r²SCAN run on Ba2CdF6 (space group Immm) finished: static k value = 11.3
GGA-PBEsol run on AlBN2 (space group R3m), under 3 GPa pressure finished: static k value = 9.7
r2SCAN+U and HSE06 run on BaCr2O4 (space group Pmmn) finished: static k value = 11.2
GGA-PBEsol run on ordered RbLiTe0.5Se0.5 (space group Imma) finished: static k value = 8.9
r²SCAN run on AlCo4CuSe8 (space group F-43m) finished: static k value = 16.6
r²SCAN run on MoO3 (space group Pna2_1) finished: static k value = 48.4; vs experiment: MoO3 (Pnma): static permittivity = 20 (300 K, average over directions)
GGA-PBEsol run on BiNa2O4Y (space group P2/m), under 2.5 GPa pressure (remark: doubtful: two programs disagree under PBEsol) finished: static k value = 31.3
GGA-PBEsol run on AlKS2 (space group I-4m2) finished: static k value = 8.6